{"compound": "cubic ScZrRuPd", "space_group": "F-43m, #216", "system": "99Ru Mössbauer spectrum", "method": "DFT (r2SCAN)", "isomer shift at Ru nuclei with respect to a metallic Ru absorber [mm/s]": 0.11, "quadrupolar coupling constant at the Ru nucleus [mm/s]": 0.00}